We ran HSEsol on monoclinic Cu$_2$SiTe$_3$ (Cc) and found that its cell volume V (Z = 4) is 608.4 Å³ and its volume per atom is 25.35 Å³.

We ran DFT (r2SCAN) on antiperovskite La$_3$InC and found that its cell volume V (Z = 1) is 144.9 Å³.

When orthorhombic Cs$_2$Sb (Pnma) is calculated with PBE0, the cell volume V (24 atoms) is 1195 Å³ and the volume per atom is 49.81 Å³.

When orthorhombic CoNiCu (Imm2) is calculated with DFT (PBEsol), the cell volume V is 64.59 Å³, the number of atoms in the cell is 6 and the volume per atom is 10.76 Å³.

When triclinic C$_{18}$H$_{10}$Cl$_2$ (P$\bar{1}$) is calculated with HSE06+D3(BJ), the cell volume V (60 atoms) is 624.8 Å³.

When tetragonal Be$_3$P$_2$ (P4$_2$/mcm) is calculated with DFT (r2SCAN), the cell volume V is 132.0 Å³, the number of atoms in the cell is 10 and the volume per atom is 13.20 Å³.

We ran r²SCAN+rVV10 on rhombohedral La$_4$Ni$_2$GaSi$_3$BrF (R3m) and found that its cell volume V (hexagonal axes) is 798.5 Å³ and its number of formula units Z is 3.

When triclinic BiMoO$_4$ (P$\bar{1}$) is calculated with DFT (r2SCAN), the cell volume V (12 atoms) is 160.4 Å³.